Calculated properties

According to r2SCAN meta-GGA, cubic PbPtS (P213) has a conventional cell volume (12 atoms) of 246.5 Å³ and a volume per atom of 20.54 Å³.

According to PET-OMat-S (machine-learned potential), monoclinic CrCu2Na2Te4 (C2/m) has a conventional cell volume (18 atoms) of 441.6 Å³.

According to PET-OMat-S (machine-learned potential), orthorhombic Ag4AlIn3Sc4 (Imm2) has a conventional cell volume of 496.7 Å³ and a number of atoms in the cell of 24.

At the r2SCAN meta-GGA level, cubic H6LiMg2Mn (Fm-3m) shows a conventional cell volume (40 atoms) of 291.6 Å³ and a volume per atom of 7.290 Å³.